Computed values

Q: What does DFT-LDA give for NiP2W (space group P6_3/mmc, no. 194)?
A: The conventional cell volume is 104.2 Å³, the number of formula units Z is 2 and the volume per atom is 13.02 Å³.